Calculated properties

VSe2H (space group R3m, rhombohedral); rev-vdW-DF2; volume of the unit cell (hexagonal axes, Z = 3): 180.1 Å³
Au2WSiTe5 (space group R3m); r²SCAN+rVV10; volume of the unit cell (hexagonal axes, Z = 9): 2303 Å³